Computed values

LaGaOS2 (Pbcm), at 300 K by DFT-r2SCAN -> phonon frequency at which cumulative κ_lat reaches 50% of the total 53 cm⁻¹, phonon frequency at which cumulative κ_lat reaches 90% of the total 323 cm⁻¹
Ga₄MoVTa (I-4m2, #119) by DFT-HSE06 -> atomic volume 15.1 A^3/atom
MgC₂ (magnesium acetylide) (C2/m, #12) by HSE06+BSE -> binding energy of the first direct exciton 0.871 eV, photon energy of the first optically allowed exciton resonance 4.303 eV, index of refraction at 589 nm (excitons included) 2.241
CaKRb₂Br₅ (Immm, #71) by r2SCAN+rVV10 -> distance between the nearest calcium and bromine atoms 2.72 angstrom, distance between the nearest rubidium and bromine atoms 3.36 angstrom, distance between the nearest potassium and bromine atoms 3.92 angstrom
CuTiHf (P4/nmm, #129) by DFT-PBEsol -> K_0 133 GPa
V₃(PO₄)₂ (vanadium(II) phosphate) (C2/m, #12) by r2SCAN+U -> atomic volume 10.3 A^3/atom
Ge6W8Mo3As6Te6Se2S14 (P3), temperature: 300, mass of: Se, mass: 32.1 by Boltzmann equation in r2SCAN+rVV10, with Se's mass set to 32.1 -> κ_l,avg (300 K, BTE, r2SCAN, mass of one element modified) 29.59 W/(m K), κ_lat (avg., isotopically pure, 300 K, r2SCAN-BTE, mass of one element modified) 36.71 W/(m K), average frequency-normalised phonon broadening at 300 K from Boltzmann transport in r2SCAN with a modified mass for one element 0.31 %, off-diagonal share of the phonon thermal conductivity at 300 K from r2SCAN Boltzmann transport with one atomic species assigned a different mass 2.47 %, 4-phonon to total scattering rate ratio τ_4ph⁻¹/τ_tot⁻¹ for heat-carrying modes with one element's mass rescaled (phonon BTE, r2SCAN, 300 K) 5.9 %, mean free path Λ_50 at which the normalized cumulative κ_lat reaches 0.5 (r²SCAN BTE, one element's mass modified, T = 300 K) 213.2 nm
GaZn₂PdBa (Imm2, #44) by DFT-r2SCAN -> plasma frequency 4.83 eV, rms electron group velocity at E_F 6.87 ×10⁵ m/s, ρ_0λ product 15.0 ×10⁻¹⁶ Ω m², lowest plasma frequency ω_p 4.10 eV, highest plasma frequency ω_p in any direction 5.18 eV, figure of merit ρλ along the optimal transport axis 12.6 ×10⁻¹⁶ Ω m²
RbAgZrSeS2 (P21/m) by r2SCAN+rVV10 shifted to the HSE06 gap -> refractive index n at 16° from [100] (λ = 589 nm) 2.61, refractive index along the b axis at 589 nm 3.03, refractive index n for 589 nm light polarised at 37° to the c axis 3.11
C₆H₁₄ClGdN₁₀O₇ (P-1, #2) by r2SCAN+rVV10 shifted to the HSE06 gap -> threshold energy for direct absorption of 1 per micrometer 5.55 eV, calculated onset energy in excess of the band gap E_g 0.12 eV, threshold energy for direct absorption of 10 per micrometer 5.73 eV, optical absorption coefficient for vertical transitions at a wavelength of 589 nm 0.00 per μm, η_max of an ideal 0.5 μm thick solar cell (direct transitions only) 0.0 %
SnInPt₂Ba (P-1, #2) by DFT-r2SCAN -> electronic density of states near the Fermi level (within about 0.4 eV) 0.522 states/eV per atom
SrTiP₂O₈ (C2/c, #15), holes by r2SCAN + SOC -> peak relaxation-time-normalized power factor at 300 K 19 ×10¹⁰ W/(m K² s), peak relaxation-time-normalized power factor at 600 K 28 ×10¹⁰ W/(m K² s), peak relaxation-time-normalized power factor at 900 K 28 ×10¹⁰ W/(m K² s)